Computed values

Ag2MgSiSeS3 [Cm] was studied in TASK, where its calculated direct–fundamental bandgap difference (TASK) equals 0.09 eV.

Within r²SCAN+rVV10, CsCuIn2Br8 [R-3] is found to have a number of 5p electrons per cesium atom in filled states of 6.0, a normalized first moment of the occupied Cs 5p projected density of states about the VBM of -8.26 eV, a number of 3d electrons per copper atom in filled states of 9.9, a normalized first moment of the occupied Cu 3d projected density of states about the VBM of -0.58 eV, a number of 5s electrons per indium atom in filled states of 0.9 and a normalized first moment of the occupied In 5s projected density of states about the VBM of -7.35 eV.

VOCl [Pmmn] was studied in BLYP (remark: it relaxed far from the starting structure), where its net magnetic moment μ equals 0.67 μB per atom.

Within r2SCAN meta-GGA, SrMg2Au intermetallic [Cmcm] is found to have a λ of 0.29, a proportion of the total e-ph coupling strength λ carried by the three lowest-lying branches of 21 %, a superconducting transition temperature of 0.00 K, an anisotropic T_c of 0.00 K, an electronic heat capacity coefficient renormalised by electron-phonon coupling of 6.3 mJ/(K² mol of formula units) and an electronic density of states N(E_F) for both spin directions of 0.52 per eV per atom.

Within r2SCAN meta-GGA, the (11-20) surface of Zr2ZnN (zirconium zinc nitride) [R-3m] (t_film = 4.9 Å) is found to have an electron work function of 3.54 eV.

Ti-site Ga (GaTi) in BaTi2F10 (barium titanium fluoride) [C2/c] was studied in r²SCAN with HSE06 band edges (remark: further charges may be stable), where its no. of unpaired e⁻ (charge +1) equals 0.00, its no. of unpaired e⁻ (charge 0) equals 1 and its no. of unpaired e⁻ (charge -1) equals 0.00.

Mg3IrPd2 intermetallic [Cmmm] was studied in r2SCAN meta-GGA, where its real part of the dielectric function at 633 nm equals -9.2 and its imaginary part of the dielectric function at 633 nm equals 17.

The H–N complex (H(i)–N(B)) in hexagonal BN was studied in PBE0 (remark: at or just beyond a band edge in HSE06), where its (+2/+1) thermodynamic transition level above the valence band edge equals 0.19 eV and its (+2/+1) thermodynamic transition level below the conduction band edge equals 6.11 eV.

Within r²SCAN+U, MgMnF6 (magnesium manganese fluoride) [R-3] (calculated at 300 K) is found to have a lattice thermal conductivity κ_L of an individual 100 nm crystallite along the a axis of 5.8 W/mK, a lattice thermal conductivity along the b axis within a single 100 nm grain of 5.8 W/mK and a lattice thermal conductivity κ_L of an individual 100 nm crystallite along the c axis of 7.4 W/mK.

Zr-site Al (AlZr) in MgZrN2 (magnesium zirconium nitride) [I41/amd] was studied in r²SCAN with HSE06 band edges, where its (0/-1) thermodynamic transition level above the valence band edge equals 0.00 eV and its (0/-1) thermodynamic transition level below the conduction band edge equals 1.59 eV.

KCa2YBr8 (potassium calcium yttrium bromide) [P2/m] was studied in r²SCAN+rVV10, where its mean atomic volume equals 33.6 Å³ per atom.

Within r2SCAN meta-GGA, RhPt5In2 [Pbam] is found to have a volume-normalized absorption cross section of a small nanosphere in water (400–700 nm) of 13 μm²/μm³ and a volume-normalized absorption cross section of a small nanosphere in water (700–1350 nm) of 4.6 μm²/μm³.

Within r²SCAN+rVV10, amorphous Si0.79B0.21O0.74N0.77 (remark: a learned potential made the glass) is found to have a mass density (ρ) of 2.606 g/cm^3, a Young modulus of 143.187 GPa, an average cation coordination number of 3.766, an average bond length of 1.648 Å and an E_form of -1.825 eV per atom.

Within r²SCAN+rVV10, Ba5Bi2OTe [P4/mmm] is found to have a shear elastic modulus of 20.0 GPa, a Young modulus of 50.2 GPa, a Poisson's ratio of 0.26, a calculated density of 5.93 g/cm^3, a bulk modulus under hydrostatic loading of 34.6 GPa and a universal anisotropy of 0.30.

In2Ga2PSb3 [R3m] was studied in mBEEF (remark: doubtful: it includes the strain energy of another functional's geometry), where its formation energy equals -0.17 eV per atom.

Within r2SCAN meta-GGA, K3As4OBr2Cl4F7 [P1] (gap: HSE06, wavelength: 589, thickness: 500) is found to have a calculated Kane energy E_P of the lowest direct interband transition of 0.38 eV.